{"compound": "orthorhombic LuGe (lutetium monogermanide)", "space_group": "Cmcm, No. 63", "method": "PBEsol", "ratio of the resistivity along the least conductive direction to that along the most conductive": 6.06, "ρph(300 K) along the most conductive axis [micro-ohm cm]": 10.82, "line resistivity at 8 nm linewidth and 300 K (square cross-section) [micro-ohm cm]": 16.5}